Calculated properties

CHGNet 0.3.0 (machine-learned potential) run on monoclinic CaV2O6 (C2/m) finished: conventional cell volume (Z = 2) = 287.8 Å³, volume per atom = 15.99 Å³
MACE-MPA-0+D3(BJ) (machine-learned potential) run on orthorhombic ZnTe (Pmmn) finished: unit cell volume = 349.6 Å³, number of atoms in the cell = 12
GGA-PBE run on hexagonal Mn3Ir (P63/mmc) finished: cell volume V (8 atoms) = 93.43 Å³
r²SCAN run on monoclinic ordered PtSi0.25Ge0.75 (Pm) finished: cell volume V = 128.9 Å³, number of atoms in the cell = 8
HSE run on tetragonal Y3NbRu4 (P4/mmm) finished: conventional cell volume (8 atoms) = 146.6 Å³
PET-OMat-S (machine-learned potential) run on trigonal Ta2N3 (P-3m1) finished: unit-cell volume = 52.61 Å³, number of atoms in the cell = 5, volume per atom = 10.52 Å³
rev-vdW-DF2 run on monoclinic W3MoS4TeSe3 (Pm) finished: unit cell volume = 237.8 Å³, number of formula units Z = 1
DFT-LDA run on orthorhombic Ba2InSbSe5 (Cmc21) finished: volume of the conventional unit cell = 1028 Å³, number of formula units Z = 4
rigid-ion Morse (force field) run on trigonal Ba2SrTi3O9 (P3m1) (remark: doubtful) finished: unit cell volume = 188.7 Å³, number of atoms in the cell = 15, volume per atom = 12.58 Å³
HSE run on Pt2CoNiAl4 (P4mm) finished: cell volume V (Z = 1) = 103.1 Å³
BLYP+D3 run on monoclinic BiInTe3 (P21/m) finished: conventional cell volume = 377.5 Å³, number of atoms in the cell = 10
GGA-PBEsol run on tetragonal Ca3CrReSe7 (I4mm) finished: volume of the unit cell (24 atoms) = 574.8 Å³